Simulation summary

formula  symmetry  functional  result
Bi3Na  #221  DFT-PBE  conventional cell volume (Z = 1) 122.3 Å³
Pb4SSe3  #25  rev-vdW-DF2  conventional cell volume 229.2 Å³; number of formula units Z 1
BiCl3  #221  DFT (LDA)  conventional cell volume 154.2 Å³; number of formula units Z 1
PdCuBiS3  #19  DFT (r2SCAN)  conventional cell volume 489.6 Å³; number of atoms in the cell 24